First-principles data

## YNi4B (P6/mmm)
r2SCAN+rVV10 results
unit cell volume (12 atoms): 144.4 Å³

## Pt1 Si2 (Fm-3m)
HSE12+SOC results
unit cell volume (12 atoms): 188.2 Å³

## TaV3CrRh (Pm)
PET-OMat-S (machine-learned potential) results
unit cell volume (Z = 1): 84.20 Å³

## Cr1 Mn2 Sn1 (F-43m)
PET-OMat-S (machine-learned potential) results
unit cell volume (Z = 4): 229.8 Å³

## half-Heusler NbRuSb
DFT (PBE) results
unit cell volume (12 atoms): 237.1 Å³

## Ge2 Ir2 Np1 (I4/mmm)
DFT (r2SCAN) results
unit cell volume: 180.2 Å³
number of atoms in the cell: 10

## Al2 In1 Ir3 (P4/mmm)
HSE12s results
unit cell volume (6 atoms): 86.00 Å³

## Ag1 Mo1 Pd4 (Pmmm)
MACE-MPA-0 (machine-learned potential) results
unit cell volume (Z = 1): 94.22 Å³

## Cd3Zn5S8 (P3m1)
DFT (r2SCAN) results
unit cell volume: 346.6 Å³
number of atoms in the cell: 16

## cubic perovskite thallium manganese fluoride
r2SCAN+U results
unit cell volume (5 atoms): 76.30 Å³

## rock-salt titanium carbide (Fm-3m)
SevenNet-l3i5 (machine-learned potential) results
unit cell volume (8 atoms): 81.47 Å³

## Ni5 P1 Te2 (I4/mmm)
r2SCAN+rVV10 results
unit cell volume (16 atoms): 256.7 Å³
volume per atom: 16.04 Å³